We ran r2SCAN on Ir5Ta4Sb5 (I-4) (at 300 K) and found that its frequency below which phonons contribute 50% of κL in 100 nm grains is 68 cm⁻¹ and its frequency below which phonons contribute 90% of κL in 100 nm grains is 142 cm⁻¹. We ran r2SCAN on CaLaO(BO3) (Pnma) (at 300 K) and found that its frequency below which phonons contribute 50% of κL in 100 nm grains is 67 cm⁻¹. We ran r2SCAN on GaNbO4 (P2/c) (at 300 K) and found that its frequency below which phonons contribute 50% of κL in 100 nm grains is 113 cm⁻¹ and its frequency below which phonons contribute 90% of κL in 100 nm grains is 321 cm⁻¹. We ran r2SCAN on PdP2O6 (Pmna) (at 300 K) and found that its frequency below which phonons contribute 50% of κL in 100 nm grains is 93 cm⁻¹ and its frequency below which phonons contribute 90% of κL in 100 nm grains is 222 cm⁻¹.